r2SCAN+rVV10 gives amorphous antimony-tellurium-selenium (23 at.% Sb, 38 at.% Te and 39 at.% Se) (remark: a learned potential made the glass) a vibrational entropy at 300 K of 5.80 k_B per atom and a zero-point energy of 19.2 meV/atom.

r2SCAN predicts that Zr6CO2 in P-31m has an energy above hull of 71 meV/atom, a cohesive energy of 6.79 eV/atom, a states at Fermi level of 0.82 per eV per atom, an unenhanced Sommerfeld coefficient of 17.46 mJ/(mol K²) and a density of 6.71 g/cm³.

r2SCAN predicts that Ba6Os2ON6 in R-3 has a vibrational entropy (50 K) of 80 J/(mol K), a vibrational entropy (100 K) of 204 J/(mol K), a vibrational entropy (200 K) of 390 J/(mol K), a vibrational entropy (298 K) of 516 J/(mol K), a vibrational entropy (600 K) of 758 J/(mol K) and a vibrational entropy (1000 K) of 944 J/(mol K).

r2SCAN+rVV10 predicts that La5IrS4 in I4/mmm has an energy above hull of 20 meV/atom, a cohesive energy of 6.21 eV/atom, a states at Fermi level of 0.62 per eV per atom, an unenhanced Sommerfeld coefficient of 14.6 mJ/(mol K²), a density of 6.60 g/cm³ and a formation energy with spin-orbit coupling of -2.094 eV/atom.

r2SCAN gives Y4CON2 in I4/mmm an energy above hull of 0.0 meV/atom, a cohesive energy of 6.52 eV/atom, a states at Fermi level of 0.02 per eV per atom, an unenhanced Sommerfeld coefficient of 0.40 mJ/(mol K²) and a density of 5.72 g/cm³.

PBEsol+DMFT predicts that VWN in Imma has an electronic heat capacity coefficient γ of 4.014 mJ/(mol K²).

r2SCAN predicts that ZrNiCd in Cmcm has an energy above hull of 0.0 meV/atom, a cohesive energy of 4.17 eV/atom, a states at Fermi level of 0.39 per eV per atom, an unenhanced Sommerfeld coefficient of 2.79 mJ/(mol K²) and a density of 8.11 g/cm³.

r2SCAN predicts that Mg2Pd5 in C2/c has an energy above hull of 29 meV/atom, a cohesive energy of 3.91 eV/atom, a states at Fermi level of 0.35 per eV per atom, an unenhanced Sommerfeld coefficient of 5.81 mJ/(mol K²) and a density of 9.00 g/cm³.

r2SCAN predicts that MgZr4Zn5 in P4/mmm has an energy above hull of 47 meV/atom, a cohesive energy of 3.44 eV/atom, a states at Fermi level of 0.36 per eV per atom, an unenhanced Sommerfeld coefficient of 8.4 mJ/(mol K²) and a density of 6.54 g/cm³.

Experimentally, H2O (ice, P63/mmc) has a heat capacity of 36.9 J/(mol K) (273 K). r2SCAN+rVV10 gives dihydrogen monoxide (H2O) in Cmc21 an isochoric heat capacity (50 K) of 6.9 J/(mol K), an isochoric heat capacity (100 K) of 13.5 J/(mol K), an isochoric heat capacity (200 K) of 22.8 J/(mol K), an isochoric heat capacity (298 K) of 30.0 J/(mol K), an isochoric heat capacity (600 K) of 44.7 J/(mol K) and an isochoric heat capacity (1000 K) of 55.2 J/(mol K).

r2SCAN gives BaAg2BiF8 in Pmn21 an energy above hull of 56 meV/atom, a cohesive energy of 3.84 eV/atom, a states at Fermi level of 0.59 per eV per atom, an unenhanced Sommerfeld coefficient of 16.7 mJ/(mol K²), a density of 6.13 g/cm³ and a formation energy with spin-orbit coupling of -2.363 eV/atom.

r2SCAN+rVV10 gives amorphous Hf50La34Al16 oxynitride with 21% N (remark: a learned potential made the glass) a vibrational entropy at 300 K of 2.61 k_B per atom and a zero-point energy of 64.6 meV/atom.